{"compound": "K2Mg(H2P2O7)2·2H2O", "space_group": "P-1, triclinic", "system": "evaluated at temperature T = 300 K", "method": "DFT-r2SCAN", "cubic anharmonicity of the forces at classical thermal amplitudes as a percentage of the harmonic term": 16}
{"compound": "NbLa2KO6", "space_group": "C2/m, monoclinic", "system": "evaluated at temperature T = 600 K", "method": "DFT-r2SCAN", "cubic anharmonicity of the forces at classical thermal amplitudes as a percentage of the harmonic term": 21, "percent of heat-carrying phonon scattering due to four-phonon processes": 8, "Wigner coherence term as a percentage of total κ_L": 27}